Simulation summary

Compound  Symmetry  Method  Result
C9H9ClO3  P2_1, monoclinic  r2SCAN+rVV10  bulk modulus B 12 GPa
h-WO3  P6/mmm, hexagonal  HSE06+SOC  undoped conductivity σ along lattice vector a divided by scattering time τ at 900 K 0.00040 ×10¹⁸ per Ω m s; intrinsic c-axis conductivity per unit relaxation time (σc/τ) at T = 900 K 0.0012 ×10¹⁸ per Ω m s
film of F-43m InP (110) on R-3c TeO3 (11-20)  -  r2SCAN+rVV10 with HSE06 band edges  band offset VBM(InP) − VBM(TeO3) 2.48 eV; band offset CBM(InP) − CBM(TeO3) 0.71 eV
U3Si2C2  I4/mmm  r2SCAN  net spin moment μS from a spin-orbit calculation 1.35 μB per formula unit